First-principles data

ZrHfO$_{4}$ in P2/c
functional: PET-MAD-S 1.6 (machine-learned potential)
cell volume: 170.6 Å³
number of formula units Z: 2

MnCu3Fe6Al6 in C2
functional: PBEsol
cell volume (32 atoms): 369.6 Å³

sphalerite (zinc sulfide)
functional: PBEsol
cell volume (8 atoms): 153.9 Å³

ZrHf$_{2}$Se$_{3}$S$_{3}$ in Cm
functional: SevenNet-0+D3(BJ) (machine-learned potential)
unit-cell volume (Z = 2): 412.6 Å³
volume per atom: 22.92 Å³

YbBe$_{2}$N$_{2}$ in Fddd
functional: PBE
unit cell volume: 367.2 Å³
number of formula units Z: 8

Mg$_{4}$CdSe$_{5}$ in Cmc2$_{1}$
functional: r2SCAN
conventional cell volume (40 atoms): 1067 Å³

KCuZnTiS$_{4}$ in Ama2
functional: r2SCAN
cell volume: 760.6 Å³
number of formula units Z: 4
volume per atom: 23.77 Å³

Mg$_{2}$Ir$_{5}$AlB$_{2}$ in P4/mbm
functional: r2SCAN
volume of the unit cell (Z = 2): 256.8 Å³